HSE06 predicts that BiThO₃(IO₃) [Pbca] has a computed energy band gap of 3.65 eV.